{"compound": "A15 AuNb₃", "method": "PET-OMat-S (machine-learned potential)", "VRH shear modulus G [GPa]": 29.77, "VRH Young's modulus [GPa]": 84.35, "second-order elastic constant C11 [GPa]": 275.9, "second-order elastic constant C12 [GPa]": 115.0, "second-order elastic constant C44 [GPa]": 12.99, "Hill-averaged Poisson ratio": 0.417}
{"compound": "rhombohedral Bi₂TeS₂", "space_group": "R3m, No. 160", "method": "r2SCAN and r2SCAN+rVV10", "remark": "signs depend on the cell's orientation", "Pockels tensor component r33 [pm/V]": -8.78, "Pockels tensor component r51 [pm/V]": -4.45, "Pockels tensor component r22 [pm/V]": -1.39, "Pockels tensor component r13 [pm/V]": -0.97}
{"compound": "monoclinic PuTl₂Cl₆", "space_group": "P2₁/c, No. 14", "method": "r2SCAN+U", "E_hull [meV atom⁻¹]": 0.0, "ρ [g/cm³]": 4.93}
{"compound": "tetragonal In₂Ba₃O₅Se", "space_group": "P4/mmm, No. 123", "system": "electron transport", "method": "HSE06 + SOC", "Seebeck coefficient S at T = 600 K and doping concentration 1e+18 cm⁻³ [uV/K]": -397, "Seebeck coefficient S at T = 600 K and doping concentration 1e+19 cm⁻³ [uV/K]": -208, "Seebeck coefficient S at T = 600 K and doping concentration 1e+20 cm⁻³ [uV/K]": -68}